DFT results

Within PBEsol, CsZnInBr4Cl2 in C2, monoclinic is found to have a unit cell volume of 617.2 Å³, a number of atoms in the cell of 18 and a volume per atom of 34.29 Å³.

Within HSE06, ordered Cs0.5Rb0.5Cd0.5Zn0.5F3 in F-43m, cubic is found to have a unit cell volume of 648.5 Å³ and a number of atoms in the cell of 40.

Within PBEsol, Cu4AgAl5 in P4/mmm, tetragonal is found to have a unit cell volume of 136.6 Å³ and a number of atoms in the cell of 10.

Within PET-OMAD-S (machine-learned potential), CdO in Pm-3n, cubic is found to have a unit cell volume of 238.8 Å³ and a number of formula units Z of 6.